Computed values

At the PET-OMat-S (machine-learned potential) level, rhombohedral SnCdTe2 (R-3m, rhombohedral) shows a volume of the conventional unit cell (hexagonal axes) of 368.8 Å³ and a number of atoms in the cell of 12. At the DFT (r2SCAN) level, B2 HfRu (Pm-3m, cubic) shows a unit cell volume (2 atoms) of 33.72 Å³. At the DFT-PBEsol level, FeCo3Pt4Ni6 (Pm) shows a cell volume (14 atoms) of 170.0 Å³. At the revPBE level, rhombohedral Ga3AlO6 (R3, rhombohedral) shows a unit cell volume (hexagonal axes) of 299.8 Å³, a number of formula units Z of 3 and a volume per atom of 9.994 Å³. According to DFT (r2SCAN), hexagonal MgCdCu3Ga (P6_3mc, hexagonal) has a unit cell volume of 174.9 Å³ and a number of formula units Z of 2. At the MACE-MPA-0 (machine-learned potential) level, rhombohedral Sc2AlGaO6 (R3, rhombohedral) shows a unit cell volume (hexagonal axes) of 315.2 Å³, a number of atoms in the cell of 30 and a volume per atom of 10.51 Å³. At the GFN1-xTB (tight binding) level, GeC (R3m) shows a unit cell volume (hexagonal axes) of 596.3 Å³ and a number of formula units Z of 24. At the rSCAN level, cubic IrPb2 (Fm-3m, cubic) shows a unit cell volume of 290.3 Å³ and a number of atoms in the cell of 12. According to DFT (r2SCAN), tetragonal CaAu2GaAl (P4/nmm, tetragonal) has a conventional cell volume of 201.3 Å³ and a number of atoms in the cell of 10. At the DFT (r2SCAN) level, hexagonal Mg3NiMo4N8 (P6_3/mmc, hexagonal) shows a cell volume (32 atoms) of 307.2 Å³. At the PET-OMAD-S (machine-learned potential) level, tetragonal MgSn5As4 (P-42m, tetragonal) shows a cell volume (10 atoms) of 293.9 Å³. At the PBE+D3(BJ) level, ZnTe (P6222) shows a cell volume V of 150.9 Å³ and a number of atoms in the cell of 6. At the PET-OMAD-S+D3(BJ) (machine-learned potential) level, monoclinic AgAlSSe (Cc, monoclinic) shows a unit-cell volume of 343.6 Å³, a number of formula units Z of 4 and a volume per atom of 21.47 Å³. According to hybrid DFT (HSE06), Ba2La2O5 (C2/m) has a volume of the conventional unit cell (18 atoms) of 351.7 Å³ and a volume per atom of 19.54 Å³. According to r2SCAN+rVV10, MgC20N2F28 (P-1) has a cell volume of 572.2 Å³ and a number of atoms in the cell of 51. According to DFT-PBEsol, triclinic CsSnAlF6 (P1, triclinic) has a cell volume of 158.4 Å³ and a number of formula units Z of 1. At the DFT-PBEsol level, rhombohedral Sc4AlN5 (R-3m, rhombohedral) shows a conventional cell volume (hexagonal axes) of 317.4 Å³, a number of formula units Z of 3 and a volume per atom of 10.58 Å³. According to rVV10, rhombohedral Si3H12AlN (R3m, rhombohedral) has a unit cell volume (hexagonal axes, 51 atoms) of 583.1 Å³. According to r2SCAN+U, monoclinic MgFe3O4 (P2/m, monoclinic) has a volume of the conventional unit cell (Z = 1) of 80.24 Å³. According to DFT-PBE, hexagonal HgZnS2 (P6_3mc, hexagonal) has a unit cell volume of 187.1 Å³ and a number of formula units Z of 2. At the DFT-PBE level, orthorhombic TiNbO4 (Imm2, orthorhombic) shows a unit-cell volume of 221.6 Å³, a number of formula units Z of 2 and a volume per atom of 18.47 Å³. According to DFT-PBE, Ge2Sn4S3Se3 (P2/m) has a cell volume of 305.3 Å³ and a number of formula units Z of 1. At the DFT-PBEsol level, tetragonal PbGeO4 (I4_1md, tetragonal) shows a unit cell volume of 282.7 Å³ and a number of formula units Z of 4. According to DFT (LDA), tetragonal Ru2FePd5 (I4/mmm, tetragonal) (remark: not the ground state) has a unit cell volume of 217.8 Å³ and a number of atoms in the cell of 16. According to DFT (r2SCAN), cubic B2O3 (I2_13, cubic) has a conventional cell volume (Z = 12) of 2624 Å³ and a volume per atom of 43.74 Å³. According to DFT-PBEsol, rhombohedral Be2Cd3S4Te (R3m, rhombohedral) has a volume of the unit cell (hexagonal axes) of 662.8 Å³, a number of atoms in the cell of 30 and a volume per atom of 22.09 Å³. At the r2SCAN+rVV10 level, CoNi8 (I4/mmm) shows a cell volume V of 187.7 Å³, a number of atoms in the cell of 18 and a volume per atom of 10.43 Å³. At the DFT (r2SCAN) level, cubic Cs2CaMgF6 (Fm-3m, cubic) shows a conventional cell volume (40 atoms) of 653.0 Å³. At the vdW-DF3-opt1 level, VB3 (R-3m) shows a conventional cell volume (hexagonal axes) of 199.1 Å³ and a number of formula units Z of 6. According to DFT (r2SCAN), monoclinic Tl3AgSe2 (P2_1/m, monoclinic) has a cell volume V (12 atoms) of 356.2 Å³. At the DFT (LDA) level, hexagonal MgCdSe2 (P-6m2, hexagonal) shows a volume of the conventional unit cell (4 atoms) of 99.28 Å³. At the hybrid DFT (HSE06) level, B19 VPt (Pmma, orthorhombic) shows a cell volume V of 55.25 Å³ and a number of atoms in the cell of 4.